Computed values

La$_{3}$Pt$_{5}$Si (P$\bar{6}$2m)
functional: r²SCAN
mass density: 11.66 g/cm3
formation energy with respect to competing phases: 39 meV per atom
E$_{coh}$ per atom: 6.17 eV atom⁻¹
N(E$_{F}$): 0.69 per eV per atom

NaLi2BeAlS4 (P21)
functional: r2SCANh
computed min. direct gap: 5.25 eV
mass density: 1.92 g/cm3
formation energy with respect to competing phases: 37 meV per atom